Simulation summary

MnNiPd3 (space group Cmcm) | r2SCAN + SOC | m_orb(Ni) for M ∥ b: 0.050 Bohr magnetons
Pd6PtAg (space group Fm-3m) | r2SCAN + SOC | Pd orbital magnetic moment (spin quantization axis along a): 0.036 Bohr magnetons | Pt orbital magnetic moment (spin quantization axis along a): 0.155 Bohr magnetons